We ran r²SCAN on BaNi$_2$As$_4$ in Fddd and found that its volume of the conventional unit cell is 1169 Å³, its number of formula units Z is 8 and its volume per atom is 20.88 Å³.
When Mg$_2$SnGeP$_4$ in I-4 is calculated with r²SCAN, the volume of the conventional unit cell is 375.2 Å³ and the number of formula units Z is 2.
We ran r²SCAN on BiPO$_4$ in Cmcm and found that its volume of the conventional unit cell is 322.3 Å³, its number of formula units Z is 4 and its volume per atom is 13.43 Å³.
When Li$_2$In$_2$SiSe$_6$ in Cc is calculated with r2SCAN0, the volume of the conventional unit cell is 1125 Å³ and the number of atoms in the cell is 44.
When Hg$_2$GeSe$_4$ in I-4 is calculated with r²SCAN, the volume of the conventional unit cell is 380.8 Å³, the number of formula units Z is 2 and the volume per atom is 27.20 Å³.
When Ni in Fm-3m is calculated with ADP (force field), the volume of the conventional unit cell is 43.61 Å³ and the number of atoms in the cell is 4.
We ran HSEsol on Cu$_2$SiSe$_3$ in Cc and found that its volume of the conventional unit cell (Z = 4) is 486.7 Å³.
We ran MACE-MPA-0+D3(BJ) (machine-learned potential) on ordered BaSi$_{0.5}$Ge$_{0.5}$Se$_3$ in C2 and found that its volume of the conventional unit cell (20 atoms) is 584.1 Å³ and its volume per atom is 29.20 Å³.
When YZrIn in I4mm is calculated with PBEsol, the volume of the conventional unit cell (6 atoms) is 147.5 Å³.
We ran r²SCAN on MgAlBO$_4$ in I-4 and found that its volume of the conventional unit cell (14 atoms) is 142.5 Å³.
We ran r²SCAN on GdCo2RuB2 in Cmmm and found that its volume of the conventional unit cell (12 atoms) is 140.8 Å³.
When Ba$_4$ZnO$_5$ in I4 is calculated with rigid-ion Morse (force field) (remark: doubtful: it relaxed to a cell whose proportions differ from the given one's by over 8%), the volume of the conventional unit cell (Z = 2) is 371.5 Å³.
When Cu3GaAl2Se6 in C2 is calculated with r²SCAN, the volume of the conventional unit cell (48 atoms) is 1041 Å³.
When Ca$_2$MnNi$_4$Ge$_3$ in P-4m2 is calculated with r²SCAN, the volume of the conventional unit cell is 161.2 Å³ and the number of atoms in the cell is 10.
When In$_2$GaAlSbAs$_3$ in P1 is calculated with PBEsol, the volume of the conventional unit cell is 213.9 Å³ and the number of formula units Z is 1.
When alpha-MoSi2 in I4/mmm is calculated with WC, the volume of the conventional unit cell (Z = 2) is 80.70 Å³ and the volume per atom is 13.45 Å³.